Calculated properties

- Zr2TiNiPd3As4 (space group Pm): DFT-r2SCAN principal EFG component Vzz at the Ti site -1.23 ×10²¹ V/m², electric field gradient asymmetry η at the titanium nucleus 0.56, modulus of the titanium nuclear quadrupole coupling e²Qq/h 7.37 MHz, maximum titanium nuclear quadrupole resonance (NQR) frequency 1.53 MHz, principal EFG component Vzz at the Ni site 1.21 ×10²¹ V/m², electric field gradient asymmetry η at the nickel nucleus 0.05
- SrCa2Se3 (space group P-3m1), Se interstitial (Se_i), at the defect's most favorable μ limit: r²SCAN+rVV10 with HSE06 band edges defect formation energy E^f for a mid-gap Fermi level 1.90 eV